We ran r²SCAN on a Hf_Sb center in famatinite Cu3SbS4 in I-42m (on 1 of 4 sublattice sites) and found that its density of states within about 0.4 eV of the Fermi level is 0.380 states/eV per atom.
When BaCuAgSnS3Se in P1 is calculated with PBEsol+D3(BJ), the computed band gap is 0.82 eV.
When ordered SrIn0.5Ga1.5 in Cm is calculated with r²SCAN, the reflectance (450 nm) is 62 %, the reflectance (550 nm) is 61 %, the reflectance (633 nm) is 55 % and the reflectance (650 nm) is 55 %.
When RbAuCl4 (rubidium gold chloride) in C2/c is calculated with r2SCAN+rVV10, the electron density of states mass is 13 m_e, the effective density of conduction states at 300 K is 1.1e+21 per cm³, the distance to the next conduction band is 0.00 eV, the hole mass is 4.7 m_e, the hole density of states mass is 11 m_e and the effective density of valence states at 300 K is 8.9e+20 per cm³.
When SrNb4O11 in P6322 is calculated with r²SCAN (remark: signs depend on the cell's orientation), the Pockels coefficient (r41) is -2.67 pm/V.
We ran r2SCAN0 on SrO2 (strontium oxide) in I4/mmm and found that its electronic permittivity is 2.90, its lowest optical vibration at Γ is 141 cm⁻¹ and its highest vibration at Γ, with the longitudinal shift is 1001 cm⁻¹.
We ran r²SCAN on CaTiGe2O7 in C2 (-0.5% isotropic strain within the (001) plane) and found that its energy relative to the unstrained cell is 0.463 meV/atom and its mean in-plane stress, positive in tension is -0.946 GPa.
We ran PBEsol on ordered CaS0.8Se0.2 in I4/mmm and found that its hole mass (harmonic mean over directions) is 0.456 m_e.
We ran r²SCAN on the (100) facet of NaNbO2F2 in P21 and found that its surface ionization energy is 5.78 eV.
We ran r2SCAN+rVV10 on (NH4)2Cu2P6O18·8H2O in P-1 and found that its elastic constant (C45) is 1.8 GPa, its elastic constant (C46) is -0.4 GPa and its elastic constant (C56) is -0.5 GPa.
When PbHfTiSnO6 in R3m is calculated with r²SCAN, the formation energy is -2.60 eV/atom.
We ran r2SCAN+rVV10 on ordered Rb1.5Li0.5USe3 in C2/m and found that its site moments (U) is 2.05 μB.
We ran HSE06 on clausthalite (PbSe) and found that its computed least direct gap is 0.78 eV, its density is 8.09 g/cm³ and its energy above competing phases is -337 meV/atom. Experiment gives it a smallest direct gap of 0.29 eV (rocksalt, 300 K, direct) and a density of 8.26 g/cm³ (rock salt).
When Ba2NiPtO6 (barium nickel platinum oxide) in P3m1 is calculated with r²SCAN, the computed smallest direct gap is 1.246 eV.
When CuAs2Se in P3m1 is calculated with r2SCAN+rVV10, the field gradient Vzz (Cu) is 0.47 ×10²¹ V/m², the field gradient's asymmetry (Cu) is 0.00, the quadrupole coupling size (Cu) is 2.48 MHz, the highest NQR line (Cu) is 1.24 MHz, the field gradient Vzz (Se) is -1.09 ×10²¹ V/m² and the field gradient's asymmetry (Se) is 0.00.
When MgNi4O8 (magnesium nickel oxide) in R-3m is calculated with harmonic phonons in HSE06 (as a correction to r2SCAN's, with PBEsol+U's Born charges), the mean phonon frequency by HSE06 is 453 cm⁻¹, the zero-point energy by HSE06 is 84.3 meV per atom, the lowest phonon among the waves that double the cell (negative if imaginary) by HSE06 is 65 cm⁻¹, the top of the phonon spectrum by HSE06 is 709 cm⁻¹, the root-mean-square displacement of O along one axis at 0 K by HSE06 is 0.0489 Å and the mean force constant of O by HSE06 is 274 N/m.
When CaBiPuO6 in P-31c is calculated with r²SCAN, the formation energy is -2.27 eV/atom.
We ran r²SCAN on intermetallic CaNiCuGa in R3m and found that its unscreened plasma energy of free electrons is 6.05 eV, its least unscreened plasma energy over polarisations is 3.45 eV, its lowest plasmon is 5.86 eV, its plasmonic quality −ε1/ε2 at 633 nm is 0.49, its sunlight absorbed by an opaque piece is 36 % and its daylight through a 10 nm film is 44 %.
We ran SevenNet-0 (machine-learned potential) on ZrGaSe (zirconium gallium selenide) in P4/nmm and found that its lowest optical phonon at the zone centre (negative if imaginary) is 67.09 cm⁻¹.
We ran r²SCAN on Rb2RaCd2O4 (rubidium radium cadmium oxide) in C2/m and found that its energy above hull is 12 meV/atom, its cohesive energy is 3.37 eV/atom, its density is 5.80 g/cm³ and its formation energy with spin-orbit coupling is -1.542 eV/atom.
We ran r²SCAN on the (101) facet of Nb3Mn3ZnSi2 (niobium manganese zinc silicide) in Pnma and found that its work function is 4.06 eV.
We ran PBEsol on intermetallic ZrV4Mo3 in P4/mmm and found that its bulk modulus is 200 GPa.
We ran PET-MAD-S 1.6 (machine-learned potential) on Pb2SnHgTe4 in Cmmm and found that its shear modulus (Hill average) is 15.74 GPa, its Young's modulus (Hill average) is 41.63 GPa, its Poisson's ratio (Hill average) is 0.322, its longitudinal speed of sound in a polycrystal is 2.770 km/s, its transverse speed of sound in a polycrystal is 1.418 km/s and its elastic Debye temperature is 147.5 K.
We ran r²SCAN on the (01-15) facet of Si2O3 in R-3c and found that its surface energy is 1.36 J/m2.